DFT results

We ran B3LYP on Ga$_2$TaSbO$_8$ (space group Cmmm, #65) (P = 6 GPa) and found that its calculated minimum direct band gap is 3.905 eV.
When AuPd (space group I4$_1$/amd, #141) (in the unit cell of AuCu) is calculated with PBEsol, the softest optical mode frequency at q = 0 (negative if unstable) is 132.9 cm⁻¹.
We ran r²SCAN+rVV10 shifted to the HSE06 gap on AlVTe$_2$O$_8$ (space group P2$_1$/c, #14) and found that its optical absorption edge at 1 μm⁻¹ (direct transitions only) is 3.96 eV, its calculated absorption onset energy minus bandgap is 0.02 eV, its optical absorption edge at 10 μm⁻¹ (direct transitions only) is 4.53 eV, its absorption coefficient at 589 nm from direct transitions is 0.00 per μm and its η$_{max}$ of an ideal 0.5 μm thick solar cell (direct transitions only) is 0.0 %.
We ran r²SCAN on Cu$_3$PuSe$_3$ (space group R-3, #148) and found that its net magnetization is 0.0 μB/atom.
When ordered Pt$_3$In$_{0.5}$Ga$_{0.5}$ (space group P4/mmm, #123) is calculated with r²SCAN, the imaginary part of the interband dielectric function at 0.5 eV is 29, the imaginary part of the interband dielectric function at 0.75 eV is 25, the imaginary part of the interband dielectric function at 1 eV is 27, the imaginary part of the interband dielectric function at 1.25 eV is 25, the imaginary part of the interband dielectric function at 1.5 eV is 27 and the imaginary part of the interband dielectric function at 2 eV is 40.
When a Zr atom occupying a Tb lattice site (ZrTb) in TbErAg$_2$Se$_4$ (space group Cmm2, #35) (Δμ at the growth limit of lowest defect ΔH$_f$) is calculated with r²SCAN with HSE06 band edges (remark: further charges may be stable), the formation energy with the Fermi level at midgap is 0.97 eV.
When CsAgS$_3$ (space group C2/c, #15) (-1% (001) biaxial strain) is calculated with PBEsol, the directionally averaged hole effective mass (harmonic mean) is 1.282 m_e, the elastic strain energy is 0.506 meV/atom and the average of the two in-plane principal stresses (tension taken as positive) is -0.268 GPa.
We ran HISS+SOC on ZnSiPSb (space group Cc) (+0.75% biaxial strain in the (001) plane) and found that its calculated band-gap energy is 1.5 eV.
We ran r²SCAN on Cu$_2$CdGeSe$_3$S (space group Cm, #8) and found that its bandgap temperature coefficient dE_g/dT at room temperature is -0.12 meV/K, its zero-point renormalization of the band gap is -41 meV, its band gap renormalization at room temperature is -57 meV, its E$_g$(300 K) − E$_g$(0 K) is -16 meV and its mean ε$_∞$ is 10.80.
When KInPaCl$_6$ (space group P-31c, #163) is calculated with r²SCAN+rVV10, the mean atoms-in-molecules (AIM) charge on K is 0.87 e, the mean atoms-in-molecules (AIM) charge on In is 0.85 e, the mean atoms-in-molecules (AIM) charge on Pa is 2.49 e and the mean atoms-in-molecules (AIM) charge on Cl is -0.70 e.
We ran r²SCAN on CaLa$_2$Ni$_2$ (space group Cmmm, #65) and found that its shear modulus of elasticity is 12.4 GPa, its Young's modulus E is 33.5 GPa, its transverse contraction ratio is 0.35, its crystal density is 5.41 g cm⁻³, its bulk modulus B is 36.0 GPa and its elastic anisotropy index Aᵁ is 1.0.
We ran HSE06 on Ga$_2$AlAsN$_2$ (space group P3m1, #156) and found that its calculated band-gap energy is 0.0 eV.
When Na$_3$Tb$_2$DyS$_6$ (space group C2/m, #12) is calculated with r²SCAN, the ΔE$_f$ is -2.1 eV/atom.
We ran r²SCAN on AgBe2BTe4 (space group I-42m) and found that its average volume per atom is 23 Å3/atom.
We ran r²SCAN on SrNiPtAl$_5$ (space group Imm2, #44) and found that its Ni 3d orbital occupancy per atom is 8.9, its centroid of the occupied Ni 3d PDOS (E$_F$ = 0) is -2.26 eV, its Pt 5d orbital occupancy per atom is 9.1, its centroid of the occupied Pt 5d PDOS (E$_F$ = 0) is -4.45 eV, its Al 3p orbital occupancy per atom is 2.3 and its centroid of the occupied Al 3p PDOS (E$_F$ = 0) is -3.35 eV.
We ran r²SCAN on Pd$_3$GaBi$_2$ (space group Cmc2$_1$, #36) and found that its unscreened Drude plasma energy is 3.59 eV, its lowest bulk plasmon energy is 11.11 eV, its −Re(ε)/Im(ε) at a wavelength of 633 nm is 0.45, its absorptance averaged over the solar spectrum in the opaque limit is 33 %, its fraction of daylight transmitted by a 10-nm-thick film is 24 % and its hyperbolic bandwidth is 0.00 eV.